Compound	Method	Remark	Result
cubic AlAs(110)/cubic CdS(110) junction	r²SCAN+rVV10	-	valence band offset ΔEv (positive if lower in CdS) 0.80 eV
I-42d ZnGeAs2(110) on F-43m GaAs(110)	r²SCAN+rVV10 with HSE06 band edges	not checked against measurements	valence band offset ΔEv (positive if lower in GaAs) 0.09 eV; conduction band offset ΔEc (positive if lower in GaAs) -0.20 eV
monoclinic As₂Te₃(201)/monoclinic In₂Si₂O₇(110) junction	r²SCAN+rVV10 with HSE06 band edges	-	valence band offset ΔEv (positive if lower in In₂Si₂O₇) 3.03 eV; conduction band offset ΔEc (positive if lower in In₂Si₂O₇) -1.09 eV
trigonal MgBr₂(0001)/hexagonal GaS(0001) junction	r²SCAN+rVV10 with HSE06 band edges	-	valence band offset ΔEv (positive if lower in GaS) -1.77 eV; conduction band offset ΔEc (positive if lower in GaS) 1.41 eV
trigonal SrMg₂N₂(101̄1)/hexagonal CdSe(112̄0) junction	r²SCAN+rVV10 with HSE06 band edges	-	valence band offset ΔEv (positive if lower in CdSe) 0.395 eV; conduction band offset ΔEc (positive if lower in CdSe) 1.88 eV
tetragonal ZrO₂(100)/orthorhombic BeSiN₂(010) junction	r²SCAN+rVV10 with HSE06 band edges	-	valence band offset ΔEv (positive if lower in BeSiN₂) -1.46 eV; conduction band offset ΔEc (positive if lower in BeSiN₂) -2.27 eV
trigonal TiS₂(0001)/cubic CsH(111) junction	r²SCAN+rVV10 with HSE06 band edges	-	valence band offset ΔEv (positive if lower in CsH) -0.02 eV; conduction band offset ΔEc (positive if lower in CsH) -2.63 eV
cubic Li₂O(111)/hexagonal WSe₂(0001) junction	r²SCAN+rVV10 with HSE06 band edges	-	valence band offset ΔEv (positive if lower in WSe₂) -0.587 eV; conduction band offset ΔEc (positive if lower in WSe₂) 4.66 eV